compound  symmetry  functional  formation energy from the elements [eV atom⁻¹]
Pd$_{13}$Ga$_5$  C2/m, monoclinic  PBE  -0.54